First-principles data

Q: What does r²SCAN give for Sc₃InS₆ (R3) (600 K)?
A: The intragrain lattice thermal conductivity along a for a grain size of 100 nm is 1.2 W/m-K, the κL along b in a single 100 nm grain is 1.2 W/m-K and the c-axis κph within one 100 nm crystallite is 1.4 W/m-K.